Simulation summary

When triclinic Ca₂TaVO₆ in P1̄, No. 2 is calculated with r2SCAN+U, the electron effective mass m* is 17.00 m_e.